Formula; Space group; Theory; Colour CIELAB (L*); Colour CIELAB (a*); Colour CIELAB (b*); Colour CIELAB (C*)
rhombohedral Ba2In15Sn2; R-3m, No. 166; DFT (r2SCAN); 91; 1; -2; 2
tetragonal Hf2NbFe; P4/mmm, No. 123; DFT (r2SCAN); 79; 2; 7; 7
tetragonal BaPdIn6; P4/mmm, No. 123; DFT (r2SCAN); 83; 1; -1; 2
tetragonal LaMg3In4; P4/mmm, No. 123; DFT (r2SCAN); 88; 1; 2; 3
tetragonal Mg4CdIn3; P4/mmm, No. 123; DFT (r2SCAN); 94; -1; 2; 3
cubic CaLaAgZn; F-43m, No. 216; DFT (r2SCAN); 80; -11; 14; 18
orthorhombic CeRuAl; Pnma, No. 62; DFT (r2SCAN); 81; 0.00; -1; 1
rhombohedral Sr3Y3ScS8; R-3m, No. 166; DFT (r2SCAN); 37; -4; -9; 10